Simulation summary

ZrTa2O7 (P-1) / r2SCAN+rVV10 / net spin moment 0.0 μB/atom
Ba2CuAgSb2 (P-6m2) / r2SCAN+rVV10 / Cu quadrupolar coupling constant CQ (absolute value) 40.0 MHz / frequency of the uppermost Cu NQR line 20.0 MHz / Vzz at the Ag nucleus 20.2 ×10²¹ V/m² / electric field gradient asymmetry η at the silver nucleus 0.00
ZnCdS2 (P4/mmm, tetragonal), 3/3 SL / DFT (LDA) / theoretical energy gap 0.0 eV
IrCu2Al4 (Cmmm, orthorhombic) / DFT (r2SCAN) / density of states within about 0.2 eV of the Fermi energy 0.227 states/eV per atom / G_Hill 96.31 GPa / E_VRH 237.9 GPa / Poisson's ratio from the Hill-averaged bulk and shear moduli 0.235 / aggregate compressional wave velocity VP 6.270 km s⁻¹ / vt (polycrystal) 3.690 km s⁻¹
Ir3Ga7 (Im-3m) / DFT (r2SCAN) / orbital-resolved DOS at EF for Ir 5d (eV⁻¹ per Ir atom) 0.30 / orbital-resolved DOS at EF for Ga 4s (eV⁻¹ per Ga atom) 0.055 / orbital-resolved DOS at EF for Ga 4p (eV⁻¹ per Ga atom) 0.26
Ti3Au (P4/mmm, tetragonal) / PET-OMAD-S (machine-learned potential) / lowest ω_opt(Γ) (< 0 if imaginary) 95.52 1/cm
Ba2ZnSb2 (Ibam, orthorhombic) / r2SCAN+rVV10 / Ba phonon band center 79 1/cm / Zn phonon band center 129 1/cm / Sb phonon band center 97 1/cm
YInTe2 (R-3m, rhombohedral) / r2SCAN+rVV10 / interband part of Im ε(ω) at a photon energy of 3 eV 22 / interband part of Im ε(ω) at a photon energy of 5 eV 12
Sr3Mg2Au3Sn (Amm2, orthorhombic) / DFT (r2SCAN) / minimum magnesium–gold bond distance d_min 2.82 Å / minimum gold–tin bond distance d_min 2.96 Å / minimum strontium–gold bond distance d_min 3.19 Å
C18H32O22Y2 (P-1) / r2SCAN+rVV10 / minimum hydrogen–oxygen bond distance d_min 0.97 Å / minimum hydrogen–carbon bond distance d_min 1.08 Å / minimum carbon–oxygen bond distance d_min 1.26 Å / minimum yttrium–oxygen bond distance d_min 2.32 Å
ZnNiF5 (P21/c, monoclinic) / r2SCAN+U / B/G ratio 1.81 / longitudinal wave speed cL 5.17 km s⁻¹ / vt 2.91 km s⁻¹ / average sound velocity 3.24 km s⁻¹ / θ_Debye 429 K / κph,min 1.2 W/mK
CsKNa2Te2 (P4mm, tetragonal), biaxial ε∥ = +2.4%, (110) plane / DFT (r2SCAN) / ΔE vs. the undeformed cell 4.164 meV/atom / average of the two in-plane principal stresses (tension taken as positive) 0.690 GPa
Mg2HgZn2S5 (R3m, rhombohedral) / DFT (r2SCAN) / lowest ω_opt(Γ) (< 0 if imaginary) 24.23 1/cm
CsRbHgTe (I-4m2, tetragonal) / hybrid DFT (HSE06) / theoretical energy gap 2.5 eV
TlGaTe2 (I4/mcm) / r2SCAN+rVV10 shifted to the HSE06 gap / refractive index at 589 nm (E ⊥ c) 4.02 / index of refraction along c at a wavelength of 589 nm 4.52
YMnC2 (Amm2, orthorhombic) / DFT (r2SCAN) / spectral reflectance R(λ) at 450 nm 39 % / spectral reflectance R(λ) at 550 nm 43 % / spectral reflectance R(λ) at 633 nm 42 % / spectral reflectance R(λ) at 650 nm 42 %
LaRhPtGe2 (P4/nmm, tetragonal) / DFT (r2SCAN) / 400–700 nm absorption cross section per volume of a sphere in water in the small-particle limit 18 μm²/μm³ / 700–1350 nm absorption cross section per volume of a sphere in water in the small-particle limit 6.0 μm²/μm³
Mn2FeGe3 (Cmmm) / DFT (r2SCAN) / minimum iron–germanium bond distance d_min 2.49 Å / minimum manganese–iron bond distance d_min 2.50 Å / minimum manganese–germanium bond distance d_min 2.50 Å
zinc-blende BeS / the RPA on formation and cohesion (on r2SCAN's orbitals) / RPA atomization energy per atom 4.29 eV/atom / formation energy E_f at the RPA level -1.33 eV/atom [measured: cohesive energy = 824 kJ/mol (heats of formation), formation enthalpy = -234 kJ/mol (298 K)]
C13H13N3O2 (P21, monoclinic) / DFT (r2SCAN) / r2SCAN band gap without spin-orbit coupling 2.11 eV
SnIrSe (P21/c, monoclinic) / DFT (r2SCAN) / D_calc 10.59 g/cm3 / energy relative to competing phases 11 meV/atom / atomization energy per atom 4.76 eV/atom
Mg2ZnS3 (Cc, monoclinic), fluorine incorporated on the sulfur sublattice, site 4a: 0.38 0.24 0.62 / r2SCAN with HSE06 band edges / 300 K emission peak width (FWHM) for capture of a VBM hole by the 0 charge state 0.61 eV
Y2CTe (P63/mmc), (10-12) surface / r2SCAN+rVV10 / γ_surf 1.1 J m-2
Zr3RhPt2Zn2Al (Amm2) / DFT (r2SCAN) / 400–700 nm absorption cross section per volume of a sphere in water in the small-particle limit 13 μm²/μm³ / 700–1350 nm absorption cross section per volume of a sphere in water in the small-particle limit 6.3 μm²/μm³
Ni3Ge2 (Cmcm) / DFT (r2SCAN) (remark: metallic, and in good metals electrons carry most of the heat) / B/G ratio 2.72 / longitudinal wave speed cL 5.45 km s⁻¹ / vt 2.71 km s⁻¹ / average sound velocity 3.04 km s⁻¹ / θ_Debye 387 K / κph,min 1.1 W/mK
C26H30N2NiO4P2S4 (P-1, triclinic) / r2SCAN+rVV10 / saturation magnetisation μ_0M_s 0.033 T
BaFeCr2O8 (C2/m, monoclinic) / r2SCAN+U / B/G ratio 1.88 / longitudinal wave speed cL 4.50 km s⁻¹ / vt 2.51 km s⁻¹ / average sound velocity 2.79 km s⁻¹ / θ_Debye 336 K / κph,min 0.86 W/mK
Sc2NiTl (P4/mmm, tetragonal) / hybrid DFT (HSE06) (remark: without LO-TO splitting) / maximum zone-center phonon frequency (no LO-TO splitting) 249 1/cm
CdHg4S5 (I-4, tetragonal) / DFT-PBEsol / average volume per atom 25 Å^3/atom
C15 LaMg2 (Fd-3m) / DFT (r2SCAN) / D_calc 3.67 g/cm3 / energy relative to competing phases -7 meV/atom / atomization energy per atom 2.60 eV/atom / density of states at the Fermi level 0.74 per eV per atom [measured: density = 3.677 g/cm³]
BaLaFe2O6 (P4/mmm, tetragonal) / r2SCAN+U / shear modulus of elasticity 95.5 GPa / Young's modulus 242 GPa / ν 0.27 / D_calc 6.59 g/cm3 / bulk modulus under hydrostatic loading 173 GPa / elastic anisotropy (universal index) 0.16
Mo2RhPt (Pmm2, orthorhombic) / DFT (r2SCAN) / 400–700 nm absorption cross section per volume of a sphere in water in the small-particle limit 6.8 μm²/μm³ / 700–1350 nm absorption cross section per volume of a sphere in water in the small-particle limit 3.7 μm²/μm³